- In4PAs2Sb (P-4m2): HSE06 lowest optical phonon at the zone centre (negative if imaginary) 42.01 cm⁻¹
- Pd8CuCo (Cmmm): EAM (force field) lowest optical phonon at the zone centre (negative if imaginary) 83.60 cm⁻¹
- Ge5SSe3Te (R3m), +1% biaxial strain in the (0001) plane: r²SCAN lowest optical phonon at the zone centre (negative if imaginary) 34.84 cm⁻¹
- Cr4MnCaSe8 (F-43m), +0.5% uniaxial strain along [111]: GGA-PBEsol lowest optical phonon at the zone centre (negative if imaginary) 73.25 cm⁻¹